DFT results

Calculations on TlHgCl3 [Pm-3m] with r2SCAN meta-GGA yield a volume of the unit cell of 145.7 Å³, a number of formula units Z of 1 and a volume per atom of 29.13 Å³.
With HISS, we obtain for the barium aluminum gallium telluride Ba4AlGaTe8 [Pm] a volume of the unit cell of 517.6 Å³ and a number of atoms in the cell of 14.
With r²SCAN+rVV10, we obtain for ScSbF6 [Pnma] a volume of the unit cell of 415.0 Å³, a number of formula units Z of 4 and a volume per atom of 12.97 Å³.
Calculations on CsKSeS [P3m1] with r2SCAN meta-GGA yield a volume of the unit cell (4 atoms) of 152.7 Å³ and a volume per atom of 38.18 Å³.
With r²SCAN+D4, we obtain for ZrSe3 [P21/m] a volume of the unit cell (Z = 2) of 194.9 Å³.
Calculations on the copper zinc telluride CuZnTe2 [P3m1] with DFT (PBE) yield a volume of the unit cell of 113.9 Å³ and a number of atoms in the cell of 4.
Calculations on Ni7Si4 [P-6m2] with MACE-MPA-0 (machine-learned potential) yield a volume of the unit cell of 127.5 Å³, a number of formula units Z of 1 and a volume per atom of 11.59 Å³.
Calculations on the tin zinc oxide SnZnO2 [R-3m] with DFT (PBEsol) yield a volume of the unit cell (hexagonal axes, 24 atoms) of 297.8 Å³.
Calculations on InAl5SbAs5 [Pmm2] with r2SCAN meta-GGA yield a volume of the unit cell (12 atoms) of 296.6 Å³.
Calculations on HgGa4As4S [R3m] with HSE06 hybrid DFT yield a volume of the unit cell (hexagonal axes) of 703.2 Å³, a number of atoms in the cell of 30 and a volume per atom of 23.44 Å³.
Calculations on YScTa2Ir4Sb4 [Pm] with PET-OMAD-S (machine-learned potential) yield a volume of the unit cell of 247.1 Å³ and a number of atoms in the cell of 12.
With PET-OMat-S (machine-learned potential), we obtain for intermetallic U2CoPtGa [Pmc21] a volume of the unit cell of 181.9 Å³, a number of atoms in the cell of 10 and a volume per atom of 18.19 Å³.
Calculations on the hafnium molybdenum carbide HfMoC [P3m1] with revPBE yield a volume of the unit cell of 43.20 Å³, a number of formula units Z of 1 and a volume per atom of 14.40 Å³.
With MACE-MPA-0 (machine-learned potential), we obtain for the gold indium sulfide AuInS2 [P3m1] a volume of the unit cell of 102.9 Å³ and a number of formula units Z of 1.
Calculations on BaCuSO [Pmmm] with HSE06 hybrid DFT yield a volume of the unit cell of 80.68 Å³, a number of formula units Z of 1 and a volume per atom of 20.17 Å³.
Calculations on Cu2GeO5 [P21/m] with r2SCAN meta-GGA yield a volume of the unit cell of 193.3 Å³ and a number of atoms in the cell of 16.